First-principles data

Task: estimate the DFT-PBEsol result for cubic Al2OsRh (Fm-3m, cubic).
Answer: cell volume V (16 atoms) 212.0 Å³

Q: What does PET-OMAD-S (machine-learned potential) give for monoclinic Ag5Li2 (C2/m, monoclinic)?
A: The conventional cell volume is 225.2 Å³ and the number of atoms in the cell is 14.

Task: estimate the r2SCAN-L result for tetragonal InSnZn (P4/nmm, tetragonal).
Answer: unit cell volume (6 atoms) 148.3 Å³

Q: What does DFT-r2SCAN give for tetragonal Ag2GeMgTe4 (I-4, tetragonal)?
A: The volume of the unit cell is 511.2 Å³, the number of atoms in the cell is 16 and the volume per atom is 31.95 Å³.